Calculated properties

[GGA-PBEsol] SrCaCrNbO6 (space group Pc, No. 7): total magnetic moment = 0.00 μB/formula unit
[HISS] Sr2FeAuP2 (strontium iron gold phosphide) (space group P-6m2, No. 187) (remark: not the ground state): total magnetic moment = 3.50 μB/formula unit
[GGA-PBEsol] Ni7P4 (nickel phosphide) (space group P-43m, No. 215): total magnetic moment = 0.00 μB/formula unit
[rev-vdW-DF2] Lu3Ru2In (space group Cmcm): total magnetic moment = 0.00 μB/formula unit
[r²SCAN+rVV10] Cs2KSb (cesium potassium antimonide) (space group F-43m, No. 216): total magnetic moment = 0.00 μB/formula unit
[HSE] NpS (space group Pm-3m) (remark: another spin order may be lower): total magnetic moment = 4.97 μB/formula unit
[GGA-PBEsol] RhCo2 intermetallic (space group Immm, No. 71) (remark: another spin order may be lower): total magnetic moment = 4.30 μB/formula unit
[r²SCAN] Sc8CoAu5Cu2 intermetallic (space group I4/mmm, No. 139) (remark: another spin order may be lower): total magnetic moment = 1.28 μB/formula unit
[MGGAC] BaFeRuO6 (space group P312) (remark: other calculations of this phase find no net moment): total magnetic moment = 6.00 μB/formula unit
[r²SCAN] Zn5Ga9Ge5BN20 (space group I-4, No. 82): total magnetic moment = 0.00 μB/formula unit
[r²SCAN+rVV10] SnSb3 (tin antimonide) (space group Im-3m, No. 229): total magnetic moment = 0.00 μB/formula unit
[GGA-PBEsol] MgCuGe (magnesium copper germanide) (space group P4/nmm, No. 129): total magnetic moment = 0.00 μB/formula unit
[LDA] Fe2AgAl3 intermetallic (space group P4/mmm, No. 123) (remark: other calculations of this phase find no net moment): total magnetic moment = 0.58 μB/formula unit
[r²SCAN+rVV10] NpHfC2 (neptunium hafnium carbide) (space group Fm-3m, No. 225): total magnetic moment = 2.2 μB/formula unit
[PW91] VSiC2 (space group P3m1, No. 156): total magnetic moment = 0.26 μB/formula unit
[r²SCAN] TaReB (tantalum rhenium boride) (space group Cmcm, No. 63): total magnetic moment = 0.00 μB/formula unit